Ho on Cs's site in Cs3AsS4 (space group Pnma) (site 8d at 0.04 0.54 0.3) was studied in r²SCAN+rVV10 with HSE06 band edges (remark: further charges may be stable), where its number of unpaired spins in the +2 charge state (4f electrons not counted) equals 0.00, its number of unpaired spins in the +1 charge state (4f electrons not counted) equals 1 and its number of unpaired spins in the 0 charge state (4f electrons not counted) equals 0.00.
A tantalum-on-terbium antisite defect (Ta_Tb) in M-TaTbO4 was studied in r²SCAN with HSE06 band edges (remark: further charges may be stable), where its number of unpaired spins in the +2 charge state (4f electrons not counted) equals 0.00 and its number of unpaired spins in the +1 charge state (4f electrons not counted) equals 1.
An erbium-on-zirconium substitution (Er_Zr) in NZP-type RbZr2P3O12 was studied in r²SCAN with HSE06 band edges (remark: further charges may be stable), where its number of unpaired spins in the 0 charge state (4f electrons not counted) equals 1 and its number of unpaired spins in the -1 charge state (4f electrons not counted) equals 0.00.
Sm on Sn's site in Be2SnGeP4 (space group I-4) was studied in r²SCAN with HSE06 band edges, where its number of unpaired spins in the +1 charge state (4f electrons not counted) equals 0.00, its number of unpaired spins in the 0 charge state (4f electrons not counted) equals 1 and its number of unpaired spins in the -1 charge state (4f electrons not counted) equals 0.00.